Formula  Space group  Theory  Result
MoO7Te2  Pmn21, No. 31  HSE06  calculated energy band gap 3.84 eV
AsInO3  Pnma, No. 62  r2SCAN  average In Bader charge 1.99 e; average As Bader charge 1.78 e; average O Bader charge -1.26 e